| formula | symmetry | case | functional | remark | surface formation energy [J/m^2] |
|---|---|---|---|---|---|
| Ag2Sn2Te3 | P21/c | (001) surface | r2SCAN+rVV10 | - | 0.38 |
| Sc4TiN5 | I4/mmm | (101) surface, ending in half a plane of N over Sc, N, Sc, N and Ti | r2SCAN | - | 3.03 |
| BO<sub>4</sub>Rb<sub>3</sub> | No. 14 | (001) surface plane | r2SCAN | - | 0.29 |
| Sc2InSe | R-3m | (11-20) surface, 3.6 Å film | HISS | doubtful: it includes the strain energy of another functional's geometry | 1.07 |
| WOI2Br | C2/m | (40-1) surface | r2SCAN | - | 0.04 |
| AgAuPt<sub>2</sub>Sc<sub>4</sub> | No. 166 | (11-20) surface plane, 4.7 Å film | PBEsol | - | 1.23 |
| C<sub>6</sub>H<sub>5</sub>O<sub>4</sub>N<sub>3</sub> | No. 2 | (110) surface plane | r2SCAN+rVV10 | - | 0.18 |
| Mn<sub>3</sub>RuTa<sub>2</sub> | No. 194 | (10-11) surface plane | r2SCAN | - | 2.68 |